Calculated properties

According to r²SCAN+rVV10, C9H8ClCoN3O3 (Cc) has a magnitude of e²qQ/h at the Cl site of 9.44 MHz and a Cl NQR frequency ν_NQR (highest line) of 5.43 MHz.
According to r²SCAN+rVV10, C18H16FNO (No. 4) has a magnitude of e²qQ/h at the N site of 6.65 MHz, a N NQR frequency ν_NQR (highest line) of 6.15 MHz, an electric field gradient (EFG) V_zz at fluorine nuclei of 27.4 ×10²¹ V/m² and an asymmetry parameter η of the F EFG tensor of 0.17.
At the r²SCAN+U level, PuCuRbCl5 (No. 15) shows a magnitude of e²qQ/h at the Cu site of 4.50 MHz and a Cu NQR frequency ν_NQR (highest line) of 2.32 MHz.
According to r2SCAN meta-GGA, Nb2BiRbO7 (No. 26) has a magnitude of e²qQ/h at the Bi site of 386 MHz, a Bi NQR frequency ν_NQR (highest line) of 60.6 MHz, an electric field gradient (EFG) V_zz at niobium nuclei of 4.40 ×10²¹ V/m², an asymmetry parameter η of the Nb EFG tensor of 0.30, a magnitude of e²qQ/h at the Nb site of 34.0 MHz and a Nb NQR frequency ν_NQR (highest line) of 5.63 MHz.
At the r2SCAN meta-GGA level, potassium calcium trifluoride (No. 62) shows a magnitude of e²qQ/h at the Ca site of 0.393 MHz and a Ca NQR frequency ν_NQR (highest line) of 0.081 MHz.
According to r2SCAN meta-GGA, AlPd5Hf (No. 123) has a magnitude of e²qQ/h at the Al site of 1.06 MHz and an Al NQR frequency ν_NQR (highest line) of 0.319 MHz.
According to r2SCAN meta-GGA, Nb3Sb2S6 (No. 193) has a magnitude of e²qQ/h at the Sb site of 379 MHz and a Sb NQR frequency ν_NQR (highest line) of 114 MHz.
According to r2SCAN meta-GGA, SnZnCo (No. 62) has a magnitude of e²qQ/h at the Zn site of 21.2 MHz, a Zn NQR frequency ν_NQR (highest line) of 5.79 MHz, an electric field gradient (EFG) V_zz at tin nuclei of 23.1 ×10²¹ V/m² and an asymmetry parameter η of the Sn EFG tensor of 0.68.
At the r2SCAN meta-GGA level, PdNi2Nb8Sb4 (No. 121) shows a magnitude of e²qQ/h at the Ni site of 19.4 MHz, a Ni NQR frequency ν_NQR (highest line) of 9.81 MHz, an electric field gradient (EFG) V_zz at palladium nuclei of -0.35 ×10²¹ V/m², an asymmetry parameter η of the Pd EFG tensor of 0.00, a magnitude of e²qQ/h at the Pd site of 5.65 MHz and a Pd NQR frequency ν_NQR (highest line) of 1.70 MHz.
At the r²SCAN+rVV10 level, InScMnTe3 (No. 62) shows a magnitude of e²qQ/h at the Sc site of 1.80 MHz, a Sc NQR frequency ν_NQR (highest line) of 0.364 MHz, an electric field gradient (EFG) V_zz at indium nuclei of 4.68 ×10²¹ V/m², an asymmetry parameter η of the In EFG tensor of 0.04, a magnitude of e²qQ/h at the In site of 87.4 MHz and an In NQR frequency ν_NQR (highest line) of 14.6 MHz.
At the r2SCAN meta-GGA level, AlCa3Na3P4 (No. 186) shows a magnitude of e²qQ/h at the Ca site of 1.27 MHz, a Ca NQR frequency ν_NQR (highest line) of 0.261 MHz, an electric field gradient (EFG) V_zz at aluminum nuclei of 0.89 ×10²¹ V/m², an asymmetry parameter η of the Al EFG tensor of 0.00, a magnitude of e²qQ/h at the Al site of 3.16 MHz and an Al NQR frequency ν_NQR (highest line) of 0.948 MHz.
According to r2SCAN meta-GGA, Al3AuSc2 (No. 166) has a magnitude of e²qQ/h at the Al site of 2.98 MHz and an Al NQR frequency ν_NQR (highest line) of 0.893 MHz.
According to r²SCAN+U, NiZnSrF6 (No. 163) has a magnitude of e²qQ/h at the Zn site of 2.63 MHz, a Zn NQR frequency ν_NQR (highest line) of 0.790 MHz, an electric field gradient (EFG) V_zz at nickel nuclei of 0.25 ×10²¹ V/m², an asymmetry parameter η of the Ni EFG tensor of 0.00, a magnitude of e²qQ/h at the Ni site of 0.996 MHz and a Ni NQR frequency ν_NQR (highest line) of 0.498 MHz.
According to r2SCAN meta-GGA, ZnBaB2O5 (No. 5) has a magnitude of e²qQ/h at the Zn site of 30.6 MHz, a Zn NQR frequency ν_NQR (highest line) of 9.17 MHz, an electric field gradient (EFG) V_zz at boron nuclei of 2.66 ×10²¹ V/m², an asymmetry parameter η of the B EFG tensor of 0.40, a magnitude of e²qQ/h at the B site of 2.61 MHz and a B NQR frequency ν_NQR (highest line) of 1.34 MHz.
According to r2SCAN meta-GGA, ZnCsF4 (No. 15) has a magnitude of e²qQ/h at the Zn site of 7.23 MHz and a Zn NQR frequency ν_NQR (highest line) of 2.06 MHz.
At the r²SCAN+U level, NiPt2O6As (No. 15) shows a magnitude of e²qQ/h at the As site of 137 MHz and an As NQR frequency ν_NQR (highest line) of 70.3 MHz.
At the r2SCAN meta-GGA level, In4MgSr (No. 71) shows a magnitude of e²qQ/h at the Mg site of 5.07 MHz, a Mg NQR frequency ν_NQR (highest line) of 1.34 MHz, an electric field gradient (EFG) V_zz at indium nuclei of 3.70 ×10²¹ V/m², an asymmetry parameter η of the In EFG tensor of 0.13, a magnitude of e²qQ/h at the In site of 69.0 MHz and an In NQR frequency ν_NQR (highest line) of 11.5 MHz.
According to r²SCAN+U, Ba2VO(PO4)2 (C2/c) has a magnitude of e²qQ/h at the V site of 9.34 MHz, a V NQR frequency ν_NQR (highest line) of 1.98 MHz, an electric field gradient (EFG) V_zz at phosphorus nuclei of -2.11 ×10²¹ V/m² and an asymmetry parameter η of the P EFG tensor of 0.90.
At the r2SCAN meta-GGA level, Cu3LuS3 (No. 148) shows a magnitude of e²qQ/h at the Cu site of 6.30 MHz, a Cu NQR frequency ν_NQR (highest line) of 3.36 MHz, an electric field gradient (EFG) V_zz at sulfur nuclei of 1.02 ×10²¹ V/m², an asymmetry parameter η of the S EFG tensor of 0.12, a magnitude of e²qQ/h at the S site of 1.72 MHz and a S NQR frequency ν_NQR (highest line) of 0.862 MHz.
At the r²SCAN+rVV10 level, C9H12INO3 (No. 4) shows a magnitude of e²qQ/h at the I site of 1756 MHz and an I NQR frequency ν_NQR (highest line) of 526 MHz.
According to r2SCAN meta-GGA, Ga3ZnLa3Ge2 (No. 189) has a magnitude of e²qQ/h at the Zn site of 5.88 MHz, a Zn NQR frequency ν_NQR (highest line) of 1.76 MHz, an electric field gradient (EFG) V_zz at gallium nuclei of -3.58 ×10²¹ V/m², an asymmetry parameter η of the Ga EFG tensor of 0.69, a magnitude of e²qQ/h at the Ga site of 14.8 MHz and a Ga NQR frequency ν_NQR (highest line) of 7.96 MHz.
According to r²SCAN+rVV10, Ac2C2I (C2/c) has a magnitude of e²qQ/h at the I site of 150 MHz and an I NQR frequency ν_NQR (highest line) of 40.6 MHz.
At the r2SCAN meta-GGA level, Eu2InSbO7 (Imma) shows a magnitude of e²qQ/h at the Sb site of 154 MHz and a Sb NQR frequency ν_NQR (highest line) of 45.0 MHz.
At the r2SCAN meta-GGA level, Ni6MoNb (No. 25) shows a magnitude of e²qQ/h at the Mo site of 1.55 MHz and a Mo NQR frequency ν_NQR (highest line) of 0.424 MHz.
According to r2SCAN meta-GGA, BiAu9Sr2 (No. 166) has a magnitude of e²qQ/h at the Bi site of 663 MHz and a Bi NQR frequency ν_NQR (highest line) of 110 MHz.
At the r²SCAN+U level, FeZnBi2O6 (No. 99) shows a magnitude of e²qQ/h at the Zn site of 14.2 MHz, a Zn NQR frequency ν_NQR (highest line) of 4.26 MHz, an electric field gradient (EFG) V_zz at iron nuclei of -5.80 ×10²¹ V/m² and an asymmetry parameter η of the Fe EFG tensor of 0.00.
According to r2SCAN meta-GGA, ZrHfS (No. 156) has a magnitude of e²qQ/h at the Zr site of 4.54 MHz, a Zr NQR frequency ν_NQR (highest line) of 1.36 MHz and an electric field gradient (EFG) V_zz at sulfur nuclei of -0.02 ×10²¹ V/m².
According to r2SCAN meta-GGA, magnesium hydroxide fluoride (No. 62) has a magnitude of e²qQ/h at the O site of 7.71 MHz, an O NQR frequency ν_NQR (highest line) of 2.31 MHz, an electric field gradient (EFG) V_zz at hydrogen nuclei of 4.38 ×10²¹ V/m², an asymmetry parameter η of the H EFG tensor of 0.00, a magnitude of e²qQ/h at the H site of 0.303 MHz and a H NQR frequency ν_NQR (highest line) of 0.227 MHz.
According to r²SCAN+rVV10, HfKSe2F (No. 11) has a magnitude of e²qQ/h at the Hf site of 1195 MHz, a Hf NQR frequency ν_NQR (highest line) of 256 MHz, an electric field gradient (EFG) V_zz at fluorine nuclei of 3.81 ×10²¹ V/m² and an asymmetry parameter η of the F EFG tensor of 0.21.
According to r²SCAN+rVV10, RuBr2Cl2 (No. 65) has a magnitude of e²qQ/h at the Br site of 294 MHz, a Br NQR frequency ν_NQR (highest line) of 149 MHz, an electric field gradient (EFG) V_zz at chlorine nuclei of 14.1 ×10²¹ V/m², an asymmetry parameter η of the Cl EFG tensor of 0.10, a magnitude of e²qQ/h at the Cl site of 27.8 MHz and a Cl NQR frequency ν_NQR (highest line) of 13.9 MHz.
At the r2SCAN meta-GGA level, TiNdLiO4 (No. 129) shows a magnitude of e²qQ/h at the Ti site of 18.2 MHz and a Ti NQR frequency ν_NQR (highest line) of 3.89 MHz.
At the r2SCAN meta-GGA level, AlZn2Mg (No. 123) shows a magnitude of e²qQ/h at the Zn site of 2.48 MHz, a Zn NQR frequency ν_NQR (highest line) of 0.734 MHz, an electric field gradient (EFG) V_zz at aluminum nuclei of 0.67 ×10²¹ V/m², an asymmetry parameter η of the Al EFG tensor of 0.00, a magnitude of e²qQ/h at the Al site of 2.39 MHz and an Al NQR frequency ν_NQR (highest line) of 0.716 MHz.